We ran r2SCAN+rVV10 on yttrium silver uranium selenide (Y2Ag2USe6) in P-1 and found that its absolute local spin moment on U including SOC is 1.89 μ_B and its net spin magnetic moment including spin–orbit interaction is 1.90 μB per formula unit.
When the Cr-Pd-Pt compound Cr2Pd4Pt3 in C2/m is calculated with DFT (r2SCAN), the absolute local spin moment on Cr including SOC is 3.20 μ_B.
When actinium protactinium molybdenum oxide (AcPaMo2O8) in I-4 is calculated with r2SCAN+U, the absolute local spin moment on Pa including SOC is 0.15 μ_B, the absolute local spin moment on Mo including SOC is 1.03 μ_B and the net spin magnetic moment including spin–orbit interaction is 3.99 μB per formula unit.
We ran r2SCAN+U+rVV10 on TlWBr6 in C2/c and found that its absolute local spin moment on W including SOC is 0.74 μ_B.
When tantalum chromium silicide (TaCr2Si6) in C222 is calculated with DFT (r2SCAN), the absolute local spin moment on Cr including SOC is 0.68 μ_B.
We ran DFT (r2SCAN) on calcium platinum nitride (Ca2PtN2) in I4/mmm and found that its absolute local spin moment on Pt including SOC is 0.49 μ_B and its absolute local spin moment on N including SOC is 0.37 μ_B.
When sodium palladium neptunium sulfide (Na2Pd2NpS4) in C2/m is calculated with DFT (r2SCAN), the absolute local spin moment on Np including SOC is 2.59 μ_B.
When AmTiSbO6 in P312 is calculated with DFT (r2SCAN), the absolute local spin moment on Am including SOC is 5.30 μ_B and the net spin magnetic moment including spin–orbit interaction is 5.84 μB per formula unit.
We ran DFT (r2SCAN) on SrYb4Si5O17 in P2_1/m and found that its absolute local spin moment on Yb including SOC is 0.87 μ_B.
When the Ac-Am compound Ac5Am in Cmmm is calculated with DFT (r2SCAN), the absolute local spin moment on Am including SOC is 7.01 μ_B and the net spin magnetic moment including spin–orbit interaction is 7.78 μB per formula unit.
When RuXeF7 in P21/c is calculated with r2SCAN+rVV10, the absolute local spin moment on Ru including SOC is 1.55 μ_B.
When strontium calcium manganese telluride (SrCaMnTe3) in Cmcm is calculated with r2SCAN+rVV10, the absolute local spin moment on Mn including SOC is 4.26 μ_B.
When cesium calcium europium antimonide (Cs2CaEuSb2) in P-4m2 is calculated with r2SCAN+rVV10, the absolute local spin moment on Eu including SOC is 6.89 μ_B.
We ran r2SCAN+U on cesium lithium plutonium chloride (CsLiPuCl5) in C2/c and found that its absolute local spin moment on Pu including SOC is 4.57 μ_B and its net spin magnetic moment including spin–orbit interaction is 4.86 μB per formula unit.
When CrHfTiO6 in P42nm is calculated with r2SCAN+U, the absolute local spin moment on Cr including SOC is 1.77 μ_B and the net spin magnetic moment including spin–orbit interaction is 2.00 μB per formula unit.
We ran r2SCAN+U+rVV10 on MnPuCl5 in C2/c and found that its absolute local spin moment on Mn including SOC is 4.35 μ_B, its absolute local spin moment on Pu including SOC is 4.56 μ_B and its net spin magnetic moment including spin–orbit interaction is 9.85 μB per formula unit.
We ran DFT (r2SCAN) on the Ta-Mn-Ni compound TaMnNi14 in P4/mmm and found that its absolute local spin moment on Ta including SOC is 0.17 μ_B, its absolute local spin moment on Mn including SOC is 3.64 μ_B and its net spin magnetic moment including spin–orbit interaction is 10.92 μB per formula unit.
When the Mn-Pt-Al compound Mn2Pt3Al in Cmmm is calculated with DFT (r2SCAN), the absolute local spin moment on Mn including SOC is 4.05 μ_B.
We ran DFT (r2SCAN) on indium iridium oxide (InIrO4) in P2/c and found that its absolute local spin moment on Ir including SOC is 0.58 μ_B.
When calcium bismuth oxide (Ca3BiO6) in R-3 is calculated with DFT (r2SCAN), the absolute local spin moment on O including SOC is 0.16 μ_B and the net spin magnetic moment including spin–orbit interaction is 1.00 μB per formula unit.
We ran r2SCAN+rVV10 on ordered Ta0.75Nb0.25Te2 in R-3m and found that its absolute local spin moment on Nb including SOC is 0.34 μ_B.
When francium uranium bromide (Fr2UBr6) in Fm-3m is calculated with r2SCAN+U, the absolute local spin moment on U including SOC is 1.84 μ_B and the net spin magnetic moment including spin–orbit interaction is 1.90 μB per formula unit.
We ran r2SCAN+U on MnSnO3 in R-3c and found that its absolute local spin moment on Mn including SOC is 4.10 μ_B.
We ran DFT (r2SCAN) on the Hf-Co-Cu compound Hf4CoCu3 in Pmm2 and found that its absolute local spin moment on Hf including SOC is 0.11 μ_B and its absolute local spin moment on Co including SOC is 0.87 μ_B.
When calcium neptunium vanadium oxide (Ca2NpVO6) in P2_1/c is calculated with r2SCAN+U, the absolute local spin moment on Np including SOC is 1.76 μ_B, the absolute local spin moment on V including SOC is 1.48 μ_B and the net spin magnetic moment including spin–orbit interaction is 3.88 μB per formula unit.
We ran r2SCAN+U on SrFeTeO6 in C2 and found that its absolute local spin moment on Fe including SOC is 3.40 μ_B and its net spin magnetic moment including spin–orbit interaction is 4.00 μB per formula unit.
We ran r2SCAN+rVV10 on Cs2PuO2Br4 in P21/c and found that its absolute local spin moment on Pu including SOC is 1.50 μ_B and its net spin magnetic moment including spin–orbit interaction is 1.87 μB per formula unit.
When potassium rhenium fluoride (K2ReF7) in C2/c is calculated with DFT (r2SCAN), the absolute local spin moment on Re including SOC is 0.96 μ_B.
When Cu2NiTaO6 in P1 is calculated with r2SCAN+U, the absolute local spin moment on Ni including SOC is 1.65 μ_B and the net spin magnetic moment including spin–orbit interaction is 1.00 μB per formula unit.
We ran DFT (r2SCAN) on the Cr-Pd-Au compound CrPd9Au2 in P4/mmm and found that its absolute local spin moment on Cr including SOC is 3.26 μ_B.
When the Cr-Rh-Ir compound CrRh6Ir in P4/mmm is calculated with DFT (r2SCAN), the absolute local spin moment on Cr including SOC is 2.77 μ_B.
When the V-Ni-Pt compound V2NiPt6 in Fmmm is calculated with DFT (r2SCAN), the absolute local spin moment on V including SOC is 1.06 μ_B, the absolute local spin moment on Ni including SOC is 0.25 μ_B and the net spin magnetic moment including spin–orbit interaction is 2.61 μB per formula unit.